Simulation summary

- orthorhombic Sb2S3: HSE06+D3 theoretical smallest direct gap 2.006 eV; vs experiment: smallest direct gap 1.72 eV (single crystal, direct, optical absorption)
- cubic Ba2TlSbO6 (#225), -1.5% biaxial strain in the (001) plane: HSE06 theoretical smallest direct gap 1.290 eV, E(ε) − E(0) 5.738 meV/atom, ⟨σ∥⟩ (tension positive) -4.052 GPa
- orthorhombic SrSnO2 (#59): DD-r2SCANH theoretical smallest direct gap 2.456 eV
- orthorhombic CsKPdCl4 (#47), -3% biaxial strain in the (001) plane: HSE06 theoretical smallest direct gap 3.185 eV